Calculated properties

We ran optB88-vdW on Sr4TeSe3 [R-3m] and found that its volume of the conventional unit cell (hexagonal axes) is 781.0 Å³ and its number of atoms in the cell is 24.

When Rb4SSe [P4/mmm] is calculated with DFT-PBEsol, the volume of the conventional unit cell is 238.8 Å³ and the number of formula units Z is 1.

We ran DFT-PBEsol on ZrTiCo2Si4 [Pm] and found that its volume of the conventional unit cell is 106.2 Å³ and its number of formula units Z is 1.

When CsBrF2 [P63/mmc] is calculated with BLYP, the volume of the conventional unit cell is 268.1 Å³, the number of formula units Z is 2 and the volume per atom is 33.51 Å³.

We ran SevenNet-l3i5 (machine-learned potential) on As2SiO5 [Cmc21] and found that its volume of the conventional unit cell is 453.7 Å³ and its number of formula units Z is 4.

When La2Hf2O5Se2 [I4/mmm] is calculated with DFT-PBEsol, the volume of the conventional unit cell (Z = 2) is 398.8 Å³.

We ran DFT-PBE on CuPt-ordered Ga2AsSb and found that its volume of the conventional unit cell (hexagonal axes, 12 atoms) is 322.6 Å³.

When dimercury oxide [Pn-3m] is calculated with DFT-PBEsol, the volume of the conventional unit cell is 136.6 Å³ and the number of atoms in the cell is 6.

We ran DFT (r2SCAN) on intermetallic IrIn2 [Fm-3m] and found that its volume of the conventional unit cell (12 atoms) is 256.3 Å³.

When NiPS4 [C2/m] is calculated with r2SCAN+rVV10, the volume of the conventional unit cell is 208.3 Å³ and the number of atoms in the cell is 12.

When SnSi5P8 [Pm] is calculated with DFT-PBEsol (remark: doubtful: the cells may differ in a second way, such as a distortion that only some of them made, so their differences needn't come from the stated change), the volume of the conventional unit cell is 310.3 Å³, the number of formula units Z is 1 and the volume per atom is 22.16 Å³.

When the scandium aluminum oxide Sc3AlO6 [R-3] is calculated with DFT (r2SCAN), the volume of the conventional unit cell (hexagonal axes, Z = 6) is 659.4 Å³.

We ran r2SCAN+rVV10 on Mg4Se3S [R3m] and found that its volume of the conventional unit cell (hexagonal axes) is 470.2 Å³ and its number of formula units Z is 3.

When LaMn2AlGaB [P4mm] is calculated with DFT (r2SCAN) (remark: doubtful), the volume of the conventional unit cell is 100.6 Å³, the number of atoms in the cell is 6 and the volume per atom is 16.76 Å³.

We ran DFT-PBE on nickel disilicide [Fm-3m] and found that its volume of the conventional unit cell (12 atoms) is 161.8 Å³.

When intermetallic BaSr3Ag4In4 [Pm] is calculated with DFT-PBEsol, the volume of the conventional unit cell is 325.6 Å³ and the number of formula units Z is 1.

When AcCm3N4 [Amm2] is calculated with DFT (r2SCAN), the volume of the conventional unit cell (16 atoms) is 278.2 Å³.

When the aluminum hafnium nitride Al2Hf3N5 [R3m] is calculated with DFT (r2SCAN), the volume of the conventional unit cell (hexagonal axes, Z = 3) is 339.9 Å³.

When the indium gallium aluminum phosphide InGaAlP3 [Imm2] is calculated with DFT-PBEsol, the volume of the conventional unit cell (12 atoms) is 262.5 Å³.

We ran DFT-PBE on the thallium vanadium selenide Tl3VSe4 [I-43m] and found that its volume of the conventional unit cell is 494.1 Å³ and its number of formula units Z is 2.

We ran r2SCAN+U on La2FeCrO6 [P21/c] and found that its volume of the conventional unit cell (20 atoms) is 240.2 Å³.

When La3NiSb4Te2 [P4/nmm] is calculated with DFT (r2SCAN), the volume of the conventional unit cell (Z = 2) is 577.0 Å³.

We ran DFT (r2SCAN) on rock-salt yttrium monobismuthide [Fm-3m] and found that its volume of the conventional unit cell (Z = 4) is 252.6 Å³.

We ran MACE-MPA-0 (machine-learned potential) on Hf4CN3 [Pmmm] and found that its volume of the conventional unit cell is 94.27 Å³ and its number of atoms in the cell is 8.